{"formula": "CuSn", "sg": "Pnma", "xc": "r2SCAN", "states at the Fermi level per eV per atom of its element (Cu 3d)": 0.079, "states at the Fermi level per eV per atom of its element (Sn 5s)": 0.084, "states at the Fermi level per eV per atom of its element (Sn 5p)": 0.35}
{"formula": "NbNiP8", "sg": "P-31c", "xc": "r2SCAN", "states at the Fermi level per eV per atom of its element (Nb 4d)": 0.93, "states at the Fermi level per eV per atom of its element (Ni 3d)": 0.17, "states at the Fermi level per eV per atom of its element (P 3p)": 0.14}
{"formula": "Ti4Cu3Ga2", "sg": "C2/m", "xc": "r2SCAN", "states at the Fermi level per eV per atom of its element (Ti 3d)": 0.68, "states at the Fermi level per eV per atom of its element (Cu 3d)": 0.097, "states at the Fermi level per eV per atom of its element (Ga 4s)": 0.007, "states at the Fermi level per eV per atom of its element (Ga 4p)": 0.18}
{"formula": "Cu2Si", "sg": "P-62m", "xc": "r2SCAN", "states at the Fermi level per eV per atom of its element (Cu 3d)": 0.087, "states at the Fermi level per eV per atom of its element (Si 3p)": 0.29}
{"formula": "Sr2Rh4PtB4", "sg": "Fmmm", "xc": "r2SCAN", "states at the Fermi level per eV per atom of its element (Sr 4d)": 0.062, "states at the Fermi level per eV per atom of its element (Rh 4d)": 0.092, "states at the Fermi level per eV per atom of its element (Pt 5d)": 0.11, "states at the Fermi level per eV per atom of its element (B 2p)": 0.082}
{"formula": "CoGaAl2", "sg": "Cmcm", "xc": "r2SCAN", "states at the Fermi level per eV per atom of its element (Co 3d)": 0.29, "states at the Fermi level per eV per atom of its element (Ga 4s)": 0.069, "states at the Fermi level per eV per atom of its element (Ga 4p)": 0.085, "states at the Fermi level per eV per atom of its element (Al 3p)": 0.11}
{"formula": "Y8CN3S3", "sg": "R-3m", "xc": "r2SCAN", "states at the Fermi level per eV per atom of its element (Y 4d)": 0.54, "states at the Fermi level per eV per atom of its element (C 2p)": 0.037, "states at the Fermi level per eV per atom of its element (N 2p)": 0.056, "states at the Fermi level per eV per atom of its element (S 3p)": 0.058}
{"formula": "Nb3BAs", "sg": "Cmcm", "xc": "r2SCAN", "states at the Fermi level per eV per atom of its element (Nb 4d)": 0.67, "states at the Fermi level per eV per atom of its element (B 2p)": 0.13, "states at the Fermi level per eV per atom of its element (As 4s)": 0.012, "states at the Fermi level per eV per atom of its element (As 4p)": 0.11}